- HoMn2Al2C (No. 123): r2SCAN meta-GGA shear modulus 102 GPa, elastic modulus 246 GPa
- Ag6TeS2 (C2/c): r2SCAN meta-GGA hydrostatic bulk modulus 37.5 GPa